Simulation summary

r2SCAN+U predicts that U₃F₁₂·H₂O (Cm) has a unit cell volume (72 atoms) of 961.9 Å³ and a volume per atom of 13.36 Å³.